DFT results

Formula & Space group & Case & Functional & Remark & Result \\
\hline
V-Mn-Ga compound VMnGa & I4mm, #107 & - & HSE06 & - & density of states within about 0.2 eV of the Fermi level 0.583 states/eV per atom; mean Fermi velocity 4.063 10⁵ m/s \\
hexagonal K₃Bi(10-10) on an orthorhombic ZnCl₂(100) substrate & - & - & r2SCAN+rVV10 & - & work of separation 0.835 J/m²; shortest distance across 2.51 Å; interface dipole -2.00 eV \\
KBe₂(BO₃)F₂ (potassium fluoroboratoberyllate) & R-3c, #167 & T/K = 300 & r2SCAN & - & cubic forces at classical thermal displacements percent of harmonic 14 \\
KBa6GdZr2Ti6O24 & Cm & - & r2SCAN & - & energy above competing phases 21 meV/atom; cohesive energy 6.53 eV/atom \\
I4122 CdAs2(110) on Cmcm InBr(010) & - & - & r2SCAN+rVV10 & - & work of separation 0.69 J/m²; shortest distance across 2.76 Å; interface dipole -0.03 eV \\
francium silver copper selenide (FrAgCu₂Se₂) & C2/m, #12 & ε_biax = -1% in the (010) plane & PBEsol & - & static dielectric constant 7.4 \\
nickel iron gallium telluride (NiFe₂GaTe₂) & P6₃/mmc, #194 & - & r2SCAN & - & shear modulus 18 GPa; Young's modulus 47 GPa \\
LaSi₂P₆ & Cmc2₁, #36 & (130) slab, top layer P (out of LaSiP₂), then P, 3 P, LaSiP (out of LaSiP₂) and LaSiP, from the bulk band edges & r2SCAN & - & surface ionization energy 5.04 eV \\
AlN (aluminium nitride) & Fm-3m, #225 & hole-type charge carriers & HSE06 + SOC & - & Seebeck coefficient at 600 K (doping 1e+18 per cm³) 725 μV/K; Seebeck coefficient at 600 K (doping 1e+19 per cm³) 527 μV/K; Seebeck coefficient at 600 K (doping 1e+20 per cm³) 331 μV/K; Seebeck coefficient at 600 K (doping 1e+21 per cm³) 148 μV/K \\
uranium nickel germanide (UNi₆Ge₄) & P-6m2, #187 & (10-10) slab & r2SCAN & - & adsorption energy of F by r2SCAN -1.197 eV \\
strontium indium ruthenium oxide (Sr₂InRuO₆) & P2₁/c, #14 & - & r2SCAN shifted to the HSE06 gap & - & refractive index at 589 nm (at 50° from c) 2.37; refractive index at 589 nm (at 37° from a) 2.38; refractive index at 589 nm (at 33° from b) 2.41 \\
PbZrO3 & I4/mcm & - & r2SCAN & has imaginary modes & most imaginary phonon frequency -110 cm-1; highest phonon frequency 790 cm-1 \\
copper chromium zirconium sulfide (CuCrZrS₄) & Cm, #8 & - & r2SCAN & - & formation energy -1.19 eV/atom \\
GeS & P21/m & electrons & r2SCAN + SOC & The undoped crystal's own electrons and holes change the coefficient by 10 μV/K or more up to 10¹⁹ per cm³ at 600 K and up to 10¹⁹ at 900 K, and the second set's often at heavier doping and lower temperature too. Those values hang on the gap, and on giving electrons and holes the same relaxation time. r2SCAN usually makes a gap too narrow. HSE06 gives these bands a gap of 0.47 eV & Seebeck coefficient at 600 K (doping 1e+18 per cm³) -93 μV/K; Seebeck coefficient at 600 K (doping 1e+19 per cm³) -215 μV/K; Seebeck coefficient at 600 K (doping 1e+20 per cm³) -86 μV/K \\
Hf-Ir-Sn compound HfIrSn & P-62m, #189 & - & r2SCAN & - & permittivity at 633 nm (ε1) 19; permittivity at 633 nm (ε2) 17 \\
germanium-I & - & substitutional indium neighboring substitutional silicon & HSE06 & - & binding energy (positive if they attract) (In_Ge(-1) + Si_Ge(0) → In_Ge–Si_Ge(-1)) -0.02 eV \\
barium beryllium zirconium chloride (Ba₃BeZr₆Cl₁₈) & R-3c, #167 & - & r2SCAN+rVV10 & - & energy above hull 5 meV/atom; cohesive energy 4.80 eV/atom; density 3.77 g/cm³ \\
AgCu₂PS₄ & I-42m, #121 & conduction electrons & r2SCAN + SOC & - & Seebeck coefficient at 300 K (doping 1e+18 per cm³) -323 μV/K; Seebeck coefficient at 300 K (doping 1e+19 per cm³) -154 μV/K; Seebeck coefficient at 300 K (doping 1e+20 per cm³) -108 μV/K; Seebeck coefficient at 300 K (doping 1e+21 per cm³) -55 μV/K \\
iron titanium chloride (Fe₂TiCl₈) & C2/m, #12 & - & r2SCAN+U+rVV10 & - & hole mass (along b) 8.8 m_e; hole mass (along c) 9.7 m_e \\
hexagonal lanthanum(III) oxide & - & substitutional silicon impurity at the lanthanum site neighboring interstitial oxygen & HSE06 & the host may rearrange around Si_La–O_i(-3) & net spin moment (charge -3) 0 μB \\
Ce-Fe-Ru compound Ce₂FeRu₃ & R-3m, #166 & (20-25) slab & r2SCAN+rVV10 & perhaps lowered by a distortion & surface energy 1.83 J/m2 \\
Ta-Pt-Zn compound TaPt₄Zn₃ & P4/mmm, #123 & - & r2SCAN & - & elastic constant (C11) 360 GPa; elastic constant (C12) 113 GPa; elastic constant (C13) 167 GPa; elastic constant (C33) 263 GPa; elastic constant (C44) 97.0 GPa; elastic constant (C66) 61.7 GPa \\
Y3Ir2In3 & P-62m & - & r2SCAN & - & mean Bader basin volume (Y) 15.3 Å³; mean Bader basin volume (Ir) 27.9 Å³; mean Bader basin volume (In) 27.1 Å³ \\
calcium magnesium vanadium oxide (CaMgV₄O₁₀) & Amm2, #38 & - & Hartree-Fock & - & largest spin moment on one atom 0.862 μB \\
C₁₈H₁₃FO₂ & P2₁, #4 & - & r2SCAN+rVV10 & - & electron mass (at 11° from c) 13 m_e; electron mass (along b) 16 m_e; electron mass (at 11° from the normal to the bc plane) 47 m_e \\
La2MgRhO6 & P21/c & - & r2SCAN & - & electrons per atom (filled shells, O 2p) 4.9; band centre from the valence band top (filled shells, O 2p) -3.13 eV \\
Sc-Ta-Pt compound ScTaPt₂ & Amm2, #38 & - & r2SCAN & - & states at Fermi level with spin-orbit coupling 0.65 per eV per atom; cohesive energy with spin-orbit coupling 6.39 eV/atom \\
MnCl₂ (manganese dichloride) & P4/nbm, #125 & - & r2SCAN & - & volume 21.6 Å³/atom \\
radium manganese fluoride (RaMnF₆) & R-3m, #166 & - & r2SCAN+U & - & computed band gap 3.73 eV \\
Nb-Pd-Pt compound NbPd₄Pt₄ & I4/mmm, #139 & - & r2SCAN & - & quadrupole coupling size (Pd) 68.7 MHz; highest NQR line (Pd) 20.1 MHz \\
potassium silver bismuth chloride (KAgBiCl₅) & C2/c, #15 & - & r2SCAN shifted to the HSE06 gap + SOC & - & onset of direct absorption at 1 per μm 3.01 eV; computed onset above band gap 0.03 eV; onset of direct absorption at 10 per μm 3.37 eV; direct absorption at 589 nm 0.00 per μm; efficiency of an ideal solar cell 0.5 μm thick by direct absorption 4.3 % \\
Ba4PdGa & C2/c & - & r2SCAN & - & plasma frequency 1.37 eV; rms Fermi velocity 2.36 ×10⁵ m/s; resistivity times mean free path 67.3 ×10⁻¹⁶ Ω m²; lowest plasma frequency 1.24 eV; highest plasma frequency 1.57 eV; resistivity times mean free path along best axis 50.8 ×10⁻¹⁶ Ω m² \\